Q: What does DFT-r2SCAN give for BaSrZn₂O₂S₂ (Amm2)?
A: The cell volume is 296.9 Å³, the number of atoms in the cell is 16 and the volume per atom is 18.56 Å³.

Task: estimate the MS2 result for wurtzite magnesium telluride.
Answer: unit-cell volume (Z = 2) 134.7 Å³

Task: estimate the DFT-r2SCAN result for Na₂Zn₂Al (Immm).
Answer: unit cell volume (10 atoms) 218.3 Å³

Q: What does DFT-r2SCAN give for Li6Ti4Te9 (P-3m1)?
A: The conventional cell volume is 981.9 Å³, the number of atoms in the cell is 38 and the volume per atom is 25.84 Å³.

Task: estimate the MACE-MPA-0 (machine-learned potential) result for SnCd3Zn2O6 (P3m1).
Answer: unit-cell volume (24 atoms) 375.3 Å³ and volume per atom 15.64 Å³

Task: estimate the DFT (LDA) result for antiperovskite Mg3NAs (Pm-3m).
Answer: unit cell volume 72.01 Å³ and number of formula units Z 1

Q: What does DFT-PBEsol give for NaBiTe₂ (Fdd2)?
A: The unit cell volume is 1017 Å³ and the number of formula units Z is 8.

Task: estimate the DFT-PBEsol result for Ca₅OSe₄ (I4̄m2).
Answer: volume of the unit cell (Z = 2) 578.8 Å³